Within r2SCAN, YPdAu₄ (space group F4̄3m, No. 216) is found to have a volume of the conventional unit cell (24 atoms) of 457.9 Å³. Within PBEsol, Pd₃NiZn₂ (space group P4/mmm, No. 123) is found to have a unit cell volume (6 atoms) of 80.02 Å³. Within PBEsol, Sr₆Se₂TeS₃ (space group Cm, No. 8) (remark: doubtful: it relaxed to a cell whose proportions differ from the given one's by over 8%) is found to have a unit cell volume (24 atoms) of 699.0 Å³. Within r²SCAN+U+rVV10, Rb₃Mn₂Br₇ (space group P6₃, No. 173) is found to have a cell volume V of 841.0 Å³ and a number of atoms in the cell of 24. Within r²SCAN+D3(BJ), HfMo₃N₄ (space group Pm3̄m, No. 221) is found to have a unit cell volume (Z = 1) of 83.06 Å³. Within PBEsol, ordered CoP₀.₅Sb₀.₅ (space group P6̄m2, No. 187) is found to have a unit cell volume (4 atoms) of 55.62 Å³. Within r²SCAN+U, ZnCoW₂O₈ (space group P2, No. 3) is found to have a cell volume V (Z = 1) of 131.6 Å³ and a volume per atom of 10.97 Å³. Within HSE06, Zr₃Au₃Zn₃Al₂Ga (space group P1̄, No. 2) is found to have a unit cell volume of 418.0 Å³ and a number of atoms in the cell of 24. Within MACE-MPA-0 (machine-learned potential), InGaB₂N₄ (space group Pm, No. 6) is found to have a unit cell volume of 87.42 Å³ and a number of formula units Z of 1. 1T-MnO2 (space group P-3m1) was studied in r²SCAN+U, where its volume of the conventional unit cell (3 atoms) equals 33.33 Å³ and its volume per atom equals 11.11 Å³. Within r2SCAN, CsMg₂Bi₂ (space group I4/mmm, No. 139) is found to have a cell volume V (Z = 2) of 348.3 Å³. HfCu₃SeS₃ (space group R3m, No. 160) was studied in PET-MAD-S 1.6 (machine-learned potential), where its unit cell volume (hexagonal axes, 24 atoms) equals 517.1 Å³. Within r²SCAN+SOC, Li₂CsCl₃ (space group Immm, No. 71) is found to have a volume of the conventional unit cell of 291.9 Å³ and a number of formula units Z of 2. Within r2SCAN, AuZn₂Ag (space group P4/mmm, No. 123) is found to have a unit cell volume of 62.68 Å³, a number of atoms in the cell of 4 and a volume per atom of 15.67 Å³. IrAg7 (space group Fm-3m) was studied in PET-OMat-S (machine-learned potential), where its unit cell volume (32 atoms) equals 549.4 Å³. LaCuIn (space group P6₃/mmc, No. 194) was studied in PBEsol (remark: doubtful: it relaxed to a cell whose proportions differ from the given one's by over 8%), where its unit cell volume equals 138.2 Å³ and its number of atoms in the cell equals 6. Within MACE-MPA-0 (machine-learned potential), Na₂Li₂SrP₂ (space group R3̄m, No. 166) is found to have a cell volume V (hexagonal axes) of 442.4 Å³, a number of formula units Z of 3 and a volume per atom of 21.07 Å³. Within PBEsol, half-Heusler YPtSb is found to have a cell volume (Z = 4) of 278.3 Å³. Within PET-OMat-S (machine-learned potential), TaW₂Cu (space group Fm3̄m, No. 225) is found to have a volume of the unit cell of 252.2 Å³ and a number of atoms in the cell of 16. AgNS3 (space group R3m) was studied in PET-OMat-S (machine-learned potential), where its unit cell volume (hexagonal axes, 15 atoms) equals 290.7 Å³. BeHg₂Mg₂Te₅ (space group R3m, No. 160) was studied in PET-OMAD-S (machine-learned potential), where its cell volume (hexagonal axes) equals 947.5 Å³ and its number of formula units Z equals 3. Within PBEsol, Rb₂PbCuBr₆ (space group Fm3̄m, No. 225) is found to have a volume of the conventional unit cell (Z = 4) of 1270 Å³. Within r²SCAN+U, Mn₂WF₇ (space group C2/m, No. 12) is found to have a cell volume V of 310.8 Å³ and a number of formula units Z of 2. černýite (Cu₂CdSnS₄) was studied in HSE06, where its unit cell volume (Z = 2) equals 344.4 Å³. Within SevenNet-0 (machine-learned potential), GeSi₅ (space group Pmma, No. 51) is found to have a unit cell volume (12 atoms) of 250.4 Å³ and a volume per atom of 20.87 Å³. Within PET-OMat-S (machine-learned potential), BaCo₆As₂ (space group P4/mmm, No. 123) is found to have a unit cell volume (9 atoms) of 142.7 Å³ and a volume per atom of 15.86 Å³. Within PBEsol, SnSiO4 (space group P21) is found to have a volume of the conventional unit cell of 176.3 Å³ and a number of atoms in the cell of 12. Ba₂CuO₃ (space group Immm, No. 71) was studied in SevenNet-l3i5 (machine-learned potential), where its cell volume (12 atoms) equals 211.0 Å³. Within r²SCAN+rVV10, KSr2Ta4Ru8Sn4 (space group P4/mmm) is found to have a unit-cell volume (19 atoms) of 409.6 Å³. Within PBEsol, Ni₃CoInBi (space group P6̄m2, No. 187) is found to have a volume of the unit cell (6 atoms) of 83.97 Å³ and a volume per atom of 14.00 Å³. LiCaAlF6 (space group P-31c) was studied in rev-vdW-DF2, where its unit cell volume equals 211.5 Å³ and its number of formula units Z equals 2. Y₂MoO₄(SeO₃)₂ (space group P1̄, No. 2) was studied in r2SCAN, where its unit cell volume (Z = 2) equals 404.1 Å³.